compound & symmetry & theory & result \\
\hline
scandium niobate (ScNbO$_{4}$) & P$\bar{4}$m2, no. 115 & SevenNet-0 (machine-learned potential) & unit cell volume (Z = 1) 64.42 Å³ \\
Au$_{2}$ZnGa$_{3}$ & P4$_{2}$/mcm, no. 132 & PET-OMAD-S (machine-learned potential) & unit cell volume (12 atoms) 220.8 Å³ \\
Li$_{3}$CoNbO$_{5}$ & P1, no. 1 & r2SCAN+U & unit cell volume 92.60 Å³; number of atoms in the cell 10 \\
Cr$_{4}$Ir$_{5}$Zn & P4/mmm, no. 123 & r2SCAN meta-GGA & unit cell volume 136.0 Å³; number of formula units Z 1 \\
InAl$_{4}$P$_{5}$ & I$\bar{4}$, no. 82 & PBEsol+D3 & unit cell volume 420.9 Å³; number of formula units Z 2 \\
C6Cl2P2S4 & P21/c & rVV10 & unit cell volume 548.8 Å³; number of atoms in the cell 28; volume per atom 19.60 Å³ \\
indium oxyfluoride (InOF) & P2$_{1}$/c, no. 14 & r2SCAN+SOC & unit cell volume 150.9 Å³; number of formula units Z 4 \\
B2 ZrRu & Pm$\bar{3}$m, no. 221 & r2SCAN+rVV10 & unit cell volume 34.32 Å³; number of formula units Z 1 \\
LiGeSb & P6$_{3}$mc, no. 186 & DFT (PBEsol) & unit cell volume 138.1 Å³; number of formula units Z 2; volume per atom 23.01 Å³ \\
Sr$_{3}$Lu$_{2}$O$_{5}$Te & P4/mmm, no. 123 & DFT (PBEsol) & unit cell volume 203.7 Å³; number of formula units Z 1 \\
ZnCdHg$_{3}$S$_{2}$Te$_{3}$ & Pm, no. 6 & SOGGA & unit cell volume 576.8 Å³; number of formula units Z 2 \\
IrAl$_{2}$ & Fm$\bar{3}$m, no. 225 & r2SCAN meta-GGA & unit cell volume 201.2 Å³; number of formula units Z 4 \\
RhCuAl$_{2}$ & P3m1, no. 156 & PET-MAD-S 1.6 (machine-learned potential) & unit cell volume (Z = 1) 55.86 Å³ \\
RaLu$_{2}$O$_{4}$ & Cmcm, no. 63 & r2SCAN meta-GGA & unit cell volume 434.3 Å³; number of formula units Z 4 \\
MgMnRhPt & F$\bar{4}$3m, no. 216 & HSE06 hybrid DFT & unit cell volume (Z = 4) 238.4 Å³ \\
ScAl$_{3}$N$_{4}$ & Cm, no. 8 & DFT (PBEsol) & unit cell volume 181.5 Å³; number of formula units Z 2 \\
InPaO$_{4}$ & I4$_{1}$/amd, no. 141 & r2SCAN meta-GGA & unit cell volume 297.8 Å³; number of atoms in the cell 24 \\
BP & Fmm2 & GFN1-xTB (tight binding) & unit cell volume (Z = 4) 128.4 Å³ \\
V$_{3}$Se$_{5}$ & P$\bar{1}$, no. 2 & r2SCAN+rVV10 & unit cell volume (32 atoms) 638.4 Å³ \\
Sc$_{2}$Mo$_{2}$C$_{3}$ & P$\bar{1}$, no. 2 & HSE06 hybrid DFT & unit cell volume 89.94 Å³; number of atoms in the cell 7 \\
Ga3Al2N4Sb & R3m & r2SCAN meta-GGA & unit cell volume (hexagonal axes, Z = 3) 424.8 Å³ \\
RbHfF5 & P212121 & r2SCAN meta-GGA & unit cell volume 477.4 Å³; number of atoms in the cell 28; volume per atom 17.05 Å³ \\
CaBi$_{2}$ & Cmcm, no. 63 & PET-OMAD-S (machine-learned potential) & unit cell volume (12 atoms) 357.3 Å³ \\
Sc$_{3}$AgRh$_{2}$Ge$_{3}$ & Amm2, no. 38 & r2SCAN meta-GGA & unit cell volume (Z = 2) 306.8 Å³ \\
Y$_{12}$Co$_{6}$Cu & Im$\bar{3}$, no. 204 & r2SCAN meta-GGA & unit cell volume (Z = 2) 900.2 Å³ \\
La$_{2}$ZrCo$_{10}$Ni$_{6}$ & R3m, no. 160 & DFT (PBE) & unit cell volume (hexagonal axes) 770.1 Å³; number of formula units Z 3 \\
RbNaLi$_{2}$Se$_{2}$ & P4mm, no. 99 & DFT (PBEsol) & unit cell volume (6 atoms) 145.1 Å³ \\
Cs$_{2}$AgLuI$_{6}$ & Fm$\bar{3}$m, no. 225 & r2SCAN+rVV10 & unit cell volume 1674 Å³; number of formula units Z 4; volume per atom 41.86 Å³ \\
Al & Fm-3m & PET-MAD-S 1.6 (machine-learned potential) & unit cell volume 63.71 Å³; number of atoms in the cell 4 \\
layered LiRhO$_{2}$ & R$\bar{3}$m, no. 166 & PET-OMAD-S (machine-learned potential) & unit cell volume (hexagonal axes, Z = 3) 111.8 Å³ \\
Ti$_{2}$Pt$_{2}$AlSb & I$\bar{4}$2d, no. 122 & r2SCAN meta-GGA & unit cell volume (Z = 4) 451.7 Å³; volume per atom 18.82 Å³ \\
sodium orthoantimonate (Na$_{3}$SbO$_{4}$) & P$\bar{4}$3n, no. 218 & DFT (PBEsol) & unit cell volume 242.2 Å³; number of formula units Z 2 \\